First-principles data

With PET-OMat-S (machine-learned potential), we obtain for Cs2Au2Br5Cl (Fmm2, no. 42) a cell volume V of 1473 Å³ and a number of formula units Z of 4.

With HSE12+SOC, we obtain for TiZn2Si (C2/m, no. 12) a volume of the unit cell of 113.2 Å³ and a number of atoms in the cell of 8.

With r²SCAN, we obtain for BaTi3Ga5 (Cm, no. 8) a unit cell volume (144 atoms) of 2904 Å³.

With r²SCAN, we obtain for Gd3Yb3Tl2N (R3m, no. 160) a volume of the conventional unit cell (hexagonal axes) of 696.6 Å³, a number of atoms in the cell of 27 and a volume per atom of 25.80 Å³.

Calculations on CoCu2 (C2/m, no. 12) with EAM (force field) yield a unit cell volume of 138.9 Å³ and a number of formula units Z of 4.

Calculations on NbO2 (Cmcm) with GGA-PBEsol yield a volume of the unit cell of 319.1 Å³, a number of formula units Z of 8 and a volume per atom of 13.29 Å³.

Calculations on ScGe2SbSe5 (P3m1, no. 156) with rVV10 yield a unit cell volume of 226.2 Å³ and a number of atoms in the cell of 9.

Calculations on L12 Pd3Au (Pm-3m) with GGA-PBEsol yield a unit cell volume (4 atoms) of 60.47 Å³.